DFT results

With r2SCAN with spin–orbit coupling, we obtain for electrons in the conduction band of SrZrGeO₅ (C2/c, monoclinic) a S at carrier concentration 1e+18 cm⁻³ and T = 600 K of -508 μV K⁻¹, a S at carrier concentration 1e+19 cm⁻³ and T = 600 K of -312 μV K⁻¹, a S at carrier concentration 1e+20 cm⁻³ and T = 600 K of -136 μV K⁻¹ and a S at carrier concentration 1e+21 cm⁻³ and T = 600 K of -38 μV K⁻¹.